orthorhombic Mg2MoO4 (Cmmm) / r2SCAN+U / total spin moment per formula unit: 0.00 μB
EuF2 (Fm-3m) / r2SCANh / total spin moment per formula unit: 7.00 μB
tetragonal Li5Co3As4 (P-42m) / r2SCAN / total spin moment per formula unit: 2.73 μB
tetragonal CuMg2F6 (P4_2/mnm) / r2SCAN+U / total spin moment per formula unit: 0.00 μB